Simulation summary

| Crystal | Space group | Functional | Result |
|---|---|---|---|
| CsInSn2Se6 | P1 | r²SCAN+rVV10 | volume of the unit cell 318.9 Å³; number of formula units Z 1 |
| Pb2ZrTiO6 | R3, rhombohedral | r2SCAN meta-GGA | volume of the unit cell (hexagonal axes, 30 atoms) 405.3 Å³; volume per atom 13.51 Å³ |
| CrTiO5 | Cmc21, orthorhombic | r²SCAN+rVV10 | volume of the unit cell (Z = 4) 418.9 Å³; volume per atom 14.96 Å³ |
| Sc3GaInN5 | Fmm2, orthorhombic | DFT (PBEsol) | volume of the unit cell 448.9 Å³; number of formula units Z 4 |